DFT results

We ran r2SCAN on Au2In (space group Cmcm, #63) (remark: doubtful: it relaxed to a cell whose proportions differ from the given one's by over 8%) and found that its unit cell volume (12 atoms) is 247.7 Å³. We ran EAM (force field) on Ag3Pt4 (space group I4/mmm, #139) and found that its unit cell volume (Z = 2) is 220.3 Å³ and its volume per atom is 15.73 Å³. When Sc2Co2Al (space group Immm, #71) is calculated with HSE06, the unit cell volume (10 atoms) is 155.2 Å³. When Zr3Cu2In (space group P4/mmm, #123) is calculated with BEEF-vdW, the unit cell volume (Z = 1) is 115.7 Å³ and the volume per atom is 19.29 Å³. When ScAlO (space group P4/nmm, #129) is calculated with PBE, the unit cell volume is 99.96 Å³ and the number of atoms in the cell is 6. We ran MACE-MPA-0 (machine-learned potential) on IrCo2NiGe4 (space group Pm, #6) and found that its unit cell volume (8 atoms) is 112.8 Å³ and its volume per atom is 14.10 Å³. We ran PET-OMat-S (machine-learned potential) on NdMo6S8 (space group R-3, #148) and found that its unit cell volume (hexagonal axes, Z = 3) is 834.9 Å³. We ran r2SCAN on CsLiCdTe2 (space group I-4m2, #119) and found that its unit cell volume is 345.7 Å³, its number of atoms in the cell is 10 and its volume per atom is 34.57 Å³. When bcc potassium metal is calculated with PBEsol, at 300 K with vibrations, on the crystal relaxed again in that, the unit cell volume is 150.5 Å³ and the number of atoms in the cell is 2. We ran PBEsol on W2Mo2TcN3 (space group P3m1, #156) and found that its unit cell volume is 89.84 Å³ and its number of atoms in the cell is 8. We ran r2SCAN+rVV10 on Tl2PtAs4Se8 (space group P-1, #2) and found that its unit cell volume (15 atoms) is 403.1 Å³ and its volume per atom is 26.87 Å³. When Ta2Ti3C5 (space group Immm, #71) is calculated with PBEsol, the unit cell volume (Z = 2) is 206.9 Å³ and the volume per atom is 10.35 Å³. We ran GFN1-xTB (tight binding) on Ga5NP2As2 (space group R3m, #160) and found that its unit cell volume (hexagonal axes, 30 atoms) is 635.3 Å³ and its volume per atom is 21.18 Å³. We ran MACE-MPA-0 (machine-learned potential) on Ag3Cu7 (space group P4mm, #99) and found that its unit cell volume (10 atoms) is 138.7 Å³. We ran HSE06 on NaAlSe2 (space group P-3m1, #164) and found that its unit cell volume is 83.76 Å³ and its number of formula units Z is 1. When Sc6Ru5Au (space group Immm) is calculated with r2SCAN, the unit cell volume (Z = 2) is 400.1 Å³ and the volume per atom is 16.67 Å³.